Computed values

At the r2SCAN+U level, TiVClF5 in P1, no. 1 shows a highest magnetic moment on any atom of 2.15 μ_B, a volume magnetization μ0M of 0.31 T and a min(E_non-FM) − EFM of 9.6 meV per magnetic atom.
At the DFT-r2SCAN level, SrFeO2Cl in Pnna shows a highest magnetic moment on any atom of 3.43 μ_B, a volume magnetization μ0M of 0.00 T and a min(E_non-FM) − EFM of -446 meV per magnetic atom.
According to DFT-r2SCAN, barium iron nitride (BaFe2N2) in I4/mmm, no. 139 has a highest magnetic moment on any atom of 2.61 μ_B, a volume magnetization μ0M of 0.00 T, an unsigned degree of spin polarisation at EF of 0.0 % and a min(E_non-FM) − EFM of -390 meV per magnetic atom.
At the r2SCAN+U level, silver nickel iron fluoride (AgNiFeF6) in P4_2/mmc, no. 131 shows a highest magnetic moment on any atom of 4.05 μ_B, a volume magnetization μ0M of 0.00 T and a min(E_non-FM) − EFM of -111.6 meV per magnetic atom.
At the DFT-PBE level, potassium rhenium bromide (K2ReBr6) in P2_1/c, no. 14 shows a highest magnetic moment on any atom of 1.91 μ_B, a volume magnetization μ0M of 0.00 T and a min(E_non-FM) − EFM of -10 meV per magnetic atom.
According to r2SCAN+rVV10, rubidium copper mercury bromide (Rb2CuHgBr6) in P1, no. 1 has a highest magnetic moment on any atom of 0.50 μ_B, a volume magnetization μ0M of 0.00 T and a min(E_non-FM) − EFM of -2 meV per magnetic atom.
According to DFT-PBE, α-MnAs in P63/mmc has a highest magnetic moment on any atom of 2.87 μ_B, a volume magnetization μ0M of 1.05 T, an unsigned degree of spin polarisation at EF of 27 % and a min(E_non-FM) − EFM of 2 meV per magnetic atom. Experiment gives it an ordered moment of 3.5 μB (NiAs type, powder, for Mn, 130 K, magnetic form factor extrapolated to zero scattering vector, neutron diffraction) and a saturation magnetisation of 0.84 T (298 K, approximate).
According to r2SCAN+U, gallium chromium vanadium fluoride (GaCrVF6) in R3, no. 146 has a highest magnetic moment on any atom of 2.37 μ_B, a volume magnetization μ0M of 0.00 T and a min(E_non-FM) − EFM of -51 meV per magnetic atom.
According to r2SCAN+rVV10, Li2V5F12 in R-3 (remark: the magnetic order is undecided) has a highest magnetic moment on any atom of 2.27 μ_B and a min(E_non-FM) − EFM of -93 meV per magnetic atom.
At the DFT-PBE level, barium lanthanum manganese telluride (BaLa2MnTe5) in I4/mcm, no. 140 shows a highest magnetic moment on any atom of 3.96 μ_B, a volume magnetization μ0M of 0.00 T and a min(E_non-FM) − EFM of -37.9 meV per magnetic atom.
At the r2SCAN+U level, NaLaFeNbO6 in P21 shows a highest magnetic moment on any atom of 3.99 μ_B, a volume magnetization μ0M of 0.00 T and a min(E_non-FM) − EFM of -16 meV per magnetic atom.
At the r2SCAN+rVV10 level, neodymium magnesium telluride (NdMg4Te5) in P-6m2, no. 187 (remark: 4f moments left out; the magnetic order is undecided) shows a highest magnetic moment on any atom of 0.35 μ_B, a volume magnetization μ0M of 0.04 T, an unsigned degree of spin polarisation at EF of 8 % and a min(E_non-FM) − EFM of 0.0 meV per magnetic atom.